Simulation summary

## orthorhombic Cd1 Eu1 Ge1 Se4 (Ama2)
PBE+U results
largest atomic spin magnetic moment: 6.740 μB

## monoclinic Cd1 Mn1 O2 (C2/m), start: HSE06
spin-polarised G0W0 from HSE06 (with PBE+U's spin-orbit coupling added) results
SOC-corrected G₀W₀ bandgap (HSE06 starting point): 1.76 eV
conduction band edge spin splitting (HSE06+G0W0 with SOC): 0.00 eV
offset of the lowest unoccupied d level above the conduction band edge from HSE06-based G₀W₀ including spin-orbit coupling: 4.68 eV

## tetragonal B2 C2 Ca1 (I4/mcm)
r²SCAN results
net magnetic moment μ: 0.0 μ_B/atom

## orthorhombic Al1 As2 Li3 (Ibam)
r2SCAN+rVV10 results
ΔH$_{f}$: -0.8 eV/atom

## TaMoO4 (P2/c)
r2SCAN+rVV10 results
calculated lowest direct bandgap: 1.49 eV

## cubic Al2 Y1 (Fd$\bar{3}$m), +1% biaxial strain in the (001) plane, other dimensions held
r²SCAN results
near-Fermi-level density of states (DOS, window half-width ≈ 0.2 eV): 0.529 states/eV per atom

## MoS$_{2}$ with a WS$_{2}$ content of 20% and niobium doping of 10^20.26 cm⁻³, for a growth temperature of 1100 °C and an anion share of 0.9
VASP (PBEsol) results
log10 p (cm^-3): 20.26
acceptor binding energy: 0.100 eV
log10 of the solubility limit in cm⁻³: 21.00
supersaturation in energy terms: -0.540 eV

## monoclinic Al2 S3 (Cc)
r²SCAN results
ρ: 2.28 g/cm³
atomization energy per atom: 4.45 eV/atom
experiment: Al2 S3 (P61): cohesive energy 4.59 eV per atom (heats of formation); Al2 S3 (wurtzite): density 2550 kg/m³

## trigonal C1 Hf1 N2 Zr2 (P$\bar{3}$m1)
LAK results
calculated bandgap: 0.0 eV

## FePd6Bi (Fm-3m), transition: Néel
PBE force theorem results
force-theorem Weiss temperature: -307 K

## CdSi4P4Te (P21/m)
r2SCAN+rVV10 results
ΔH$_{f}$: -0.2 eV/atom

## trigonal Be1 I1 Y1 (P$\bar{3}$m1)
GGA-PBE results
ΔH$_{f}$: -0.7 eV/atom

## orthorhombic As1 Cu1 K1 Na1 (Pmma)
r²SCAN results
ρ: 3.41 g/cm³
E$_{compound}$ − E$_{competing}$ phases: 38 meV atom⁻¹
atomization energy per atom: 2.59 eV/atom

## trigonal Ga1 H2 N1 (P3m1)
HSE06+D3 results
net magnetic moment μ: 0.0 μ_B/atom

## orthorhombic Ho2 Mg1 (Cmcm)
r2SCAN, with a core hole results
average Mg 2p3/2 binding energy (core-hole method): 48.58 eV
range of Mg 2p3/2 core-level binding energies across sites: 0.00 eV

## CsCl-type RuGa, +1% biaxial strain in the (110) plane
GGA-PBEsol results
near-Fermi-level density of states (DOS, window half-width ≈ 0.2 eV): 0.907 states/eV per atom
average Fermi velocity: 4.744 10⁵ m/s
free-carrier plasma energy averaged over all directions: 7.505 eV
directionally averaged resistivity–mean free path product: 5.682 10⁻¹⁶ Ω m²
E$_{strain}$: 3.268 meV atom⁻¹
average of the two in-plane principal stresses (tension taken as positive): 3.797 GPa

## tetragonal YC$_{2}$ (I4/mmm)
DFT-LDA results
min. optical phonon freq. at Γ (imag. as negative): 355.0 cm-1

## cubic Ba1 Rh4 Sb12 (Im$\bar{3}$)
a learned potential, quasi-harmonic to first order, on a structure that the potential relaxed and DFT didn't results
average linear thermal expansion coefficient at room temperature (machine-learning potential): 8.4 ppm/°C
linear thermal expansivity α averaged over 300–1000 K with a machine-learned force field: 8.7 ppm/°C
average Grüneisen parameter at room temperature from a machine-learning potential: 1.46
MLIP-predicted isochoric thermal pressure coefficient at room temperature: 2.42 MPa/K
MLIP-predicted coefficient of thermal expansion α$_{a}$ at room temperature: 8.4 ppm/°C
MLIP-predicted axial thermal expansion coefficient α$_{b}$ at room temperature: 8.4 ppm/°C

## Rb2Sn2O3 (R-3m)
GGA-PBE results
ρ: 4.39 g/cm³
E$_{compound}$ − E$_{competing}$ phases: -64 meV atom⁻¹
atomization energy per atom: 3.88 eV/atom

## rhombohedral Lu1 Rb1 S2 (R$\bar{3}$m), on the lattice of KLuS2
r²SCAN results
hole effective mass m$_{h}$* harmonically averaged over directions: 0.510 mₑ

## monoclinic Cl1 K1 O2 Se1 (P2$_{1}$/m)
r2SCAN+rVV10 results
ρ: 2.90 g/cm³
E$_{compound}$ − E$_{competing}$ phases: 39 meV atom⁻¹
atomization energy per atom: 3.45 eV/atom

## rhombohedral Gd3 Pd4 (R$\bar{3}$)
r²SCAN results
ρ: 10.11 g/cm³
E$_{compound}$ − E$_{competing}$ phases: -2 meV atom⁻¹
atomization energy per atom: 4.93 eV/atom
density of states at the Fermi level: 0.43 per eV per atom

## L12 Cu$_{3}$Pd (Pm$\bar{3}$m)
LAK results
remark: doubtful: it includes the strain energy of another functional's geometry
ΔH$_{f}$: -0.1 eV/atom

## ZrNi3Be2 (P6/mmm)
r²SCAN results
ΔH$_{f}$: -0.5 eV/atom